Simulation summary

| Formula | Space group | Method | Result |
|---|---|---|---|
| CsScInTe3 | P21/m | r2SCAN+rVV10 | plasma frequency 1.69 eV; square root of the mean-square Fermi velocity 3.69 ×10⁵ m/s; ρ0 × λ 65.8 ×10⁻¹⁶ Ω m²; minimum plasma energy ħω_p 0.27 eV; max. plasma freq. 2.46 eV; product of resistivity and electron mean free path along the most favourable axis 32.3 ×10⁻¹⁶ Ω m² |
| Pb2AuNpO8 | C2/m | DFT (r2SCAN) | plasma frequency 2.27 eV; square root of the mean-square Fermi velocity 4.25 ×10⁵ m/s; ρ0 × λ 42.3 ×10⁻¹⁶ Ω m²; minimum plasma energy ħω_p 0.80 eV; max. plasma freq. 3.11 eV; product of resistivity and electron mean free path along the most favourable axis 23.0 ×10⁻¹⁶ Ω m² |
| ThBeSn intermetallic | P63/mmc, no. 194 | DFT (r2SCAN) | plasma frequency 2.80 eV; square root of the mean-square Fermi velocity 6.13 ×10⁵ m/s; ρ0 × λ 39.3 ×10⁻¹⁶ Ω m²; minimum plasma energy ħω_p 2.57 eV; max. plasma freq. 2.91 eV; product of resistivity and electron mean free path along the most favourable axis 36.4 ×10⁻¹⁶ Ω m² |
| K3CeF8 (potassium cerium fluoride) | Pm-3m, no. 221 | DFT (r2SCAN) | plasma frequency 0.59 eV; square root of the mean-square Fermi velocity 0.57 ×10⁵ m/s; ρ0 × λ 86.5 ×10⁻¹⁶ Ω m²; spin polarization of the current -100 % |
| SrLa2In9 intermetallic | P4/mmm, no. 123 | DFT (r2SCAN) | plasma frequency 5.37 eV; square root of the mean-square Fermi velocity 7.59 ×10⁵ m/s; ρ0 × λ 13.9 ×10⁻¹⁶ Ω m²; minimum plasma energy ħω_p 5.31 eV; max. plasma freq. 5.41 eV; product of resistivity and electron mean free path along the most favourable axis 13.6 ×10⁻¹⁶ Ω m² |
| SnSi23 (tin silicide) | Pm-3n, no. 223 | DFT (r2SCAN) | plasma frequency 1.88 eV; square root of the mean-square Fermi velocity 3.71 ×10⁵ m/s; ρ0 × λ 55.8 ×10⁻¹⁶ Ω m² |
| Ba4SrAg5 intermetallic | P4/mmm, no. 123 | DFT (r2SCAN) | plasma frequency 4.07 eV; square root of the mean-square Fermi velocity 4.81 ×10⁵ m/s; ρ0 × λ 15.6 ×10⁻¹⁶ Ω m²; minimum plasma energy ħω_p 4.02 eV; max. plasma freq. 4.09 eV; product of resistivity and electron mean free path along the most favourable axis 14.6 ×10⁻¹⁶ Ω m² |
| WCrB (tungsten chromium boride) | Pnma, no. 62 | DFT (r2SCAN) | plasma frequency 4.44 eV; square root of the mean-square Fermi velocity 3.72 ×10⁵ m/s; ρ0 × λ 9.89 ×10⁻¹⁶ Ω m²; minimum plasma energy ħω_p 3.99 eV; max. plasma freq. 5.10 eV; product of resistivity and electron mean free path along the most favourable axis 7.89 ×10⁻¹⁶ Ω m² |